Simulation summary

rhombohedral GaMg2Zn16 (R3m) by DFT-r2SCAN => real part of the dielectric function at 633 nm -30, ε″(633 nm) 37
tetragonal La2Sn9Sr (P4/mmm) by DFT-r2SCAN => real part of the dielectric function at 633 nm -22, ε″(633 nm) 21
cubic Fe3Ni (Fm-3m) by DFT-r2SCAN => real part of the dielectric function at 633 nm -6.2, ε″(633 nm) 22
L12 Au3Pd by DFT-r2SCAN => real part of the dielectric function at 633 nm -6.3, ε″(633 nm) 14
orthorhombic Au2Ba3Zn2 (Immm) by DFT-r2SCAN => real part of the dielectric function at 633 nm -9.5, ε″(633 nm) 12
orthorhombic KSe6Th2 (Immm) by r2SCAN+rVV10 => real part of the dielectric function at 633 nm 3.5, ε″(633 nm) 1.8
tetragonal GeMgRh2 (P4/mmm) by DFT-r2SCAN => real part of the dielectric function at 633 nm 4.6, ε″(633 nm) 17
orthorhombic Ca3InMg2 (Cmmm) by DFT-r2SCAN => real part of the dielectric function at 633 nm -5.5, ε″(633 nm) 15